First-principles data

| compound | symmetry | functional | compression modulus [GPa] |
|---|---|---|---|
| WAs | P4/nmm | MACE-MPA-0 (machine-learned potential) | 223 |
| K2HfO3 | Pnma | DFT-PBEsol | 50 |
| Sr2RhH5 | I4mm | MACE-MPA-0 (machine-learned potential) | 45 |
| MgCuAgAl | F-43m | DFT-r2SCAN | 98 |